Calculated properties

compound	symmetry	case	theory	result
Cd2V2O7	C2/m	holes	r2SCAN with spin–orbit coupling	Seebeck coefficient at 900 K (doping 1e+18 per cm³) 818 μV/K; Seebeck coefficient at 900 K (doping 1e+19 per cm³) 619 μV/K; Seebeck coefficient at 900 K (doping 1e+20 per cm³) 422 μV/K; Seebeck coefficient at 900 K (doping 1e+21 per cm³) 230 μV/K
orthorhombic In₂SnO₅	Cmcm, no. 63	n-type carriers	r2SCAN with spin–orbit coupling	Seebeck coefficient at 900 K (doping 1e+18 per cm³) -451 μV/K; Seebeck coefficient at 900 K (doping 1e+19 per cm³) -257 μV/K; Seebeck coefficient at 900 K (doping 1e+20 per cm³) -98 μV/K